* tetragonal VPbO₃: r²SCAN+U vibrational entropy (50 K) 12.0 J/(mol K), vibrational entropy (100 K) 34.5 J/(mol K), vibrational entropy (200 K) 79.5 J/(mol K), vibrational entropy (298 K) 115.5 J/(mol K), vibrational entropy (600 K) 192.0 J/(mol K), vibrational entropy (1000 K) 253.0 J/(mol K)
* CdYCsSe₃ (Cmcm): r²SCAN+rVV10 vibrational entropy (50 K) 46.8 J/(mol K), vibrational entropy (100 K) 112.8 J/(mol K), vibrational entropy (200 K) 202.8 J/(mol K), vibrational entropy (298 K) 259.8 J/(mol K), vibrational entropy (600 K) 362.4 J/(mol K), vibrational entropy (1000 K) 438.6 J/(mol K)
* beta-yttrium fluoride (YF3): r²SCAN vibrational entropy (50 K) 3.6 J/(mol K), vibrational entropy (100 K) 19.2 J/(mol K), vibrational entropy (200 K) 57.6 J/(mol K), vibrational entropy (298 K) 89.2 J/(mol K), vibrational entropy (600 K) 153.2 J/(mol K), vibrational entropy (1000 K) 202.8 J/(mol K); vs measured: standard entropy 88.7 J/(mol K) (298 K)
* spinel Rh₂MgO₄: r²SCAN vibrational entropy (50 K) 4.2 J/(mol K), vibrational entropy (100 K) 18.9 J/(mol K), vibrational entropy (200 K) 62.3 J/(mol K), vibrational entropy (298 K) 106.4 J/(mol K), vibrational entropy (600 K) 208.6 J/(mol K), vibrational entropy (1000 K) 293.3 J/(mol K)